r2SCAN+rVV10 with HSE06 band edges run on cubic GaN(110) deposited on cubic ZnS(110) finished: valence-band offset (GaN minus ZnS) = -0.305 eV, conduction-band offset (GaN minus ZnS) = -0.705 eV
r2SCAN+rVV10 with HSE06 band edges run on I4/mmm Ca4Sb2O(001) on I4/mmm SnF4(001) finished: valence-band offset (Ca4Sb2O minus SnF4) = 5.78 eV, conduction-band offset (Ca4Sb2O minus SnF4) = 1.60 eV
r2SCAN+rVV10 with HSE06 band edges run on P63/mmc Al5C3N(0001) on Pmc21 ScAlN2(100) [wurtzite (11-20)] finished: valence-band offset (Al5C3N minus ScAlN2) = 0.168 eV, conduction-band offset (Al5C3N minus ScAlN2) = -1.74 eV
r2SCAN+rVV10 with HSE06 band edges run on wurtz-stannite Cu2HgSiSe4(010) deposited on cubic CeO2(111) finished: valence-band offset (Cu2HgSiSe4 minus CeO2) = 2.01 eV, conduction-band offset (Cu2HgSiSe4 minus CeO2) = -0.42 eV